Simulation summary

Crystal & Symmetry & Case & Functional & Result \\
\hline
9R Li & R-3m & +1.12% shear strain between [11-20] and [0001] & MEAM (force field) & E_strained − E_unstrained 0.035 meV per atom; τ_shear 0.048 GPa \\
Mo₃Nb₂VS₁₂ & - & 2D form, +1.5% in-plane biaxial strain & MACE-MPA-0 (machine-learned potential) & E_strained − E_unstrained 6.716 meV per atom; mean in-plane 2D stress (positive = tensile) 2.256 N/m \\
aktashite (Cu₆Hg₃As₄S₁₂) & - & +0.5% axial strain in the [0001] direction & GGA-PBE & E_strained − E_unstrained 0.101 meV per atom; applied uniaxial stress (σ > 0 for tension) 0.375 GPa \\
Al₂PSb & P4̄m2, no. 115 & +2.4% axial strain in the [110] direction & GGA-PBEsol & E_strained − E_unstrained 2.958 meV per atom; applied uniaxial stress (σ > 0 for tension) 1.674 GPa \\